DFT results

1. Ni2S3 (R-3): PBEsol+DMFT electronic specific heat coefficient C_el/T 9.895 mJ/(mol K²)